(010) MgAl2GeN4 surface (Pmn21)
functional: band alignment in G0W0 (on r²SCAN's bands)
remark: about 0.4 eV less on a face of like energy
surface ionisation potential of the most stable crystal face from one-shot GW: 7.12 eV
EA (G0W0, most stable surface): 1.60 eV

(001) Pt3Al surface (I4/mcm), outermost layer half a layer of Pt, subsurface PtAl
functional: r²SCAN
outward relaxation of surface Pt atoms relative to the slab center: -0.33 Å

Bi5SbAs3Se3 (Cm)
functional: r²SCAN
E_form: -0.1 eV/atom

Y2C3(100)/TaN(10-10) [P-6m2]
functional: r²SCAN+rVV10
W_sep: 1.81 J/m2
shortest distance across the interface: 2.31 Å
contact potential across the interface: -2.50 eV